1. zinc-blende BeTe, +1.6% biaxial strain in the (001) plane, other dimensions held: HSEsol theoretical band gap 2.5 eV; vs experiment: unstrained BeTe (F-43m): band gap 2.8 eV